DFT results

Nb$_{2}$AlC MAX phase (space group P6$_{3}$/mmc, hexagonal); r2SCAN meta-GGA; electron-phonon resistivity at 300 K: 16.0 uOhm cm [observed: resistivity 39 μΩ cm (211 MAX phase, 300 K)]
rhombohedral Hf$_{2}$BTe (space group R-3m, rhombohedral); r2SCAN meta-GGA; electron-phonon resistivity at 300 K: 29.3 uOhm cm
tetragonal NbNi$_{6}$Al (space group P4/mmm, tetragonal); r2SCAN meta-GGA; electron-phonon resistivity at 300 K: 17.0 uOhm cm
tetragonal Cu$_{2}$STe (space group P-4m2, tetragonal), ε$_{biax}$ = +2.4% in the (100) plane, all other strains zero; r2SCAN meta-GGA; electron-phonon resistivity at 300 K: 24.3 uOhm cm